First-principles data

VCr₅ in #65 by PBEsol+DMFT -> γ 10.236 mJ/(mol K²)
Cu2SnS3 in Cc by r2SCAN -> CV,m at 50 K 45.6 J/(mol K), CV,m at 100 K 86.4 J/(mol K), CV,m at 200 K 125.4 J/(mol K), CV,m at 298 K 137.4 J/(mol K), CV,m at 600 K 146.4 J/(mol K), CV,m at 1000 K 148.2 J/(mol K); vs expt.: Cu2SnS3 (phase not stated): heat capacity 151 J/(mol K) (300 K)
V₃N₂ in #167 by r²SCAN+DMFT at 600 K with a fixed double counting -> smaller of the magnetic-ion shares of the valence and conduction band edge states in DMFT, taken as 0 when no gap exists or a wide band sets it 0.00 %, electronic heat capacity coefficient by DMFT 9.85 mJ/(mol K²)
InTaSe₂ in #187 by r2SCAN -> hull distance 24 meV per atom, crystal binding energy relative to isolated atoms 4.57 eV atom⁻¹, total density of states (TDOS) at EF 0.36 per eV per atom, bare Sommerfeld coefficient 3.44 mJ/(mol K²), density 8.28 g cm⁻³, DFT+SOC formation energy -0.716 eV atom⁻¹
Zr₃Bi₂Sb in #63 by r²SCAN+rVV10 -> hull distance 0.0 meV per atom, crystal binding energy relative to isolated atoms 4.94 eV atom⁻¹, total density of states (TDOS) at EF 0.56 per eV per atom, bare Sommerfeld coefficient 7.92 mJ/(mol K²), density 9.20 g cm⁻³, DFT+SOC formation energy -0.615 eV atom⁻¹
Ti2NbFe3 in P4/mmm by r2SCAN -> hull distance 71 meV per atom, crystal binding energy relative to isolated atoms 5.08 eV atom⁻¹, total density of states (TDOS) at EF 0.79 per eV per atom, bare Sommerfeld coefficient 11.16 mJ/(mol K²), density 7.09 g cm⁻³
RuPd₃Al₄ in #229 by r2SCAN -> orientation-averaged linear thermal expansion coefficient αL(300 K) 10.66 ppm/K, thermodynamic Grüneisen parameter γth at 300 K 2.171, isobaric heat capacity at 300 K 188.00 J/(mol K), entropy at 298.15 K 231.36 J/(mol K)
Hf₄ZrRh in #123 by PBEsol+DMFT -> γ 14.112 mJ/(mol K²)